Simulation summary

Compound, Space group, expt., Functional, Remark, Result
RbLu3O4F2, P-3m1, -, HSE06, -, "computed smallest direct band-gap energy Eg,dir 4.77 eV"
TlIF4, C2/m, -, HSE06, -, "computed smallest direct band-gap energy Eg,dir 4.17 eV; calculated density 4.84 g/cm^3; decomposition energy (negative if stable) 23 meV per atom"
CuGaO(PO4), C2/m, -, HSE06, -, "computed smallest direct band-gap energy Eg,dir 4.34 eV"
H5BNCl, Cmc2_1, -, r2SCAN+rVV10, -, "computed smallest direct band-gap energy Eg,dir 6.43 eV"
Be5Te3Se2, I-4m2, -, HSE06, -, "computed smallest direct band-gap energy Eg,dir 2.67 eV; computed band gap with SOC 2.33 eV"
Mg7H12F2, Cm, -, HSE06, -, "computed smallest direct band-gap energy Eg,dir 5.90 eV; calculated density 1.13 g/cm^3; decomposition energy (negative if stable) 49 meV per atom"
TlSbO3, R-3, -, HSE06, -, "computed smallest direct band-gap energy Eg,dir 3.81 eV; calculated density 6.05 g/cm^3"
cesium holmium telluride CsHo3Te5, Pnma, -, HSE06, 4f levels left out, "computed smallest direct band-gap energy Eg,dir 1.36 eV"
NaLiGeS3, Cc, -, HSE06, -, "computed smallest direct band-gap energy Eg,dir 3.85 eV"
rubidium gold chloride Rb3AuCl2, P6_3/mcm, -, HSE06, -, "computed smallest direct band-gap energy Eg,dir 3.07 eV"
sodium arsenide Na3As, Fm-3m, -, HSE06, -, "computed smallest direct band-gap energy Eg,dir 0.93 eV"
cesium telluride Cs2Te, Fm-3m, Cs2Te (Pnma): band gap 3.2 eV (p-type), optB86b-vdW, -, "computed smallest direct band-gap energy Eg,dir 2.22 eV"
KTeF7, Cmcm, -, HSE06, -, "computed smallest direct band-gap energy Eg,dir 5.78 eV"
La2W3O12, Pbcn, -, HSE06, -, "computed smallest direct band-gap energy Eg,dir 6.25 eV"
CCl4, P-43m, -, HSE06, -, "computed smallest direct band-gap energy Eg,dir 5.32 eV"
Te3O7, C2, -, HSE06, -, "computed smallest direct band-gap energy Eg,dir 3.90 eV"
barium aluminum fluoride BaAl2F8, C2/m, -, HSE06, -, "computed smallest direct band-gap energy Eg,dir 9.61 eV"
lithium zirconium oxide Li6Zr2O7, C2/c, -, r²SCAN, -, "computed smallest direct band-gap energy Eg,dir 4.67 eV"
cubic perovskite LiBaH3, -, -, HSE06, -, "computed smallest direct band-gap energy Eg,dir 3.66 eV"
RbPoF5, Ima2, -, HSE06, -, "computed smallest direct band-gap energy Eg,dir 6.65 eV"
silver magnesium fluoride AgMgF5, C2/c, -, HSE06, -, "computed smallest direct band-gap energy Eg,dir 2.47 eV"
ZrNF, Pmmn, -, HSE06+D3, -, "computed smallest direct band-gap energy Eg,dir 3.26 eV; calculated density 5.55 g/cm^3; decomposition energy (negative if stable) 86 meV per atom"
MoTe4Br, P-1, -, HSE06, -, "computed smallest direct band-gap energy Eg,dir 1.27 eV"
V(BF4)F, C2/c, -, r2SCAN+U, -, "computed smallest direct band-gap energy Eg,dir 3.37 eV"
La2GeI2, R-3m, -, HSE06, -, "computed smallest direct band-gap energy Eg,dir 0.76 eV"
Rb2ScInO4, R-3m, -, HSE06, -, "computed smallest direct band-gap energy Eg,dir 4.19 eV"
cesium strontium chloride Cs2SrCl4, I4/mmm, -, HSE06, -, "computed smallest direct band-gap energy Eg,dir 6.32 eV"
lutetium zirconium fluoride Lu2ZrF10, C2/m, -, r²SCAN, -, "computed smallest direct band-gap energy Eg,dir 5.75 eV"
CaTiF6, Fm-3m, -, PBE0, -, "computed smallest direct band-gap energy Eg,dir 7.93 eV; calculated density 2.39 g/cm^3; decomposition energy (negative if stable) -70 meV per atom"
potassium sodium copper phosphide K2NaCu3P2, R-3m, -, HSE06, -, "computed smallest direct band-gap energy Eg,dir 1.77 eV"
silver iron sulfide Ag2Fe4S7, C2, -, r²SCAN, -, "computed smallest direct band-gap energy Eg,dir 0.97 eV"
Nd4O5Te, I-4, -, PBE, 4f levels left out, "computed smallest direct band-gap energy Eg,dir 2.23 eV"